With r2SCAN+rVV10, we obtain for Mo2Sb2Te (P-4c2) a volume of the conventional unit cell of 415.6 Å³ and a number of atoms in the cell of 20. Calculations on CuO (copper oxide) (P42/mmc) with r2SCAN yield a volume of the conventional unit cell (4 atoms) of 43.16 Å³ and a volume per atom of 10.79 Å³. With r2SCAN, we obtain for CaLu2HfO6 (calcium lutetium hafnium oxide) (Pmn21) a volume of the unit cell (20 atoms) of 239.2 Å³. With r2SCAN, we obtain for K8Al2O7 (potassium aluminum oxide) (P21/c) a cell volume (Z = 4) of 1194 Å³. With rVV10, we obtain for NbBS (R-3m) a unit cell volume (hexagonal axes) of 258.0 Å³ and a number of formula units Z of 6. With r2SCAN, we obtain for CaPdBi2O6 (calcium palladium bismuth oxide) (R3) a cell volume (hexagonal axes, 30 atoms) of 421.3 Å³. Calculations on Cd2Sc2O5 (cadmium scandium oxide) (Pbam) with r2SCAN yield a unit-cell volume of 440.6 Å³ and a number of atoms in the cell of 36. Calculations on CsB4CN3 (P63/mmc) with r2SCAN yield a cell volume of 272.3 Å³ and a number of atoms in the cell of 18. Calculations on Bi2Se2IBr (Pmn21) with PET-OMAD-S (machine-learned potential) yield a unit cell volume of 369.3 Å³ and a number of formula units Z of 2. With SevenNet-l3i5 (machine-learned potential), we obtain for LaMnO3 (Pnma) a cell volume V (Z = 4) of 255.0 Å³ and a volume per atom of 12.75 Å³. With HSE06, we obtain for TiMoN (P4/nmm) a volume of the unit cell (Z = 2) of 69.49 Å³ and a volume per atom of 11.58 Å³. Calculations on MgSeO3 (Pnma) with HSE06 yield a conventional cell volume (Z = 4) of 227.3 Å³ and a volume per atom of 11.37 Å³. Calculations on NaNCO (R3m) with LDA yield a unit cell volume (hexagonal axes) of 154.6 Å³, a number of formula units Z of 3 and a volume per atom of 12.88 Å³. Calculations on InAlP2 (P3m1) with GFN1-xTB (tight binding) yield a cell volume of 380.4 Å³ and a number of formula units Z of 4. Calculations on Ta2Si2CGe3 (Cmm2) with PBE yield a cell volume (32 atoms) of 532.7 Å³ and a volume per atom of 16.65 Å³. Calculations on ScMn2Sb2 (scandium manganese antimonide) (P-3m1) with PBEsol yield a cell volume (5 atoms) of 106.1 Å³. With r2SCAN, we obtain for Zr4InC2Se (P-6m2) a unit cell volume (Z = 1) of 139.8 Å³. With r2SCAN, we obtain for ZrTiSb (zirconium titanium antimonide) (I4/mmm) a conventional cell volume (12 atoms) of 247.2 Å³. With r2SCAN, we obtain for cubic double perovskite Ba2ZnUO6 a cell volume of 592.4 Å³ and a number of atoms in the cell of 40. Calculations on CsAg2I3 (cesium silver iodide) (Immm) with r2SCAN+D3(BJ)-ATM+SOC yield a volume of the unit cell (12 atoms) of 457.0 Å³. Calculations on MgZr2Ta (Cmmm) with HSE12s (remark: doubtful: it relaxed to a cell whose proportions differ from the given one's by over 8%) yield a unit cell volume of 177.9 Å³ and a number of atoms in the cell of 8. Calculations on CsCu2Br3 (cesium copper bromide) (Cmcm) with PBE yield a cell volume V (Z = 4) of 780.0 Å³. Calculations on TiCoPtAl (P4mm) with PBEsol yield a unit cell volume of 54.21 Å³ and a number of atoms in the cell of 4. Calculations on ordered ZnGe0.5Si0.5N2 (P21) with r2SCAN+rVV10 yield a conventional cell volume (16 atoms) of 171.7 Å³.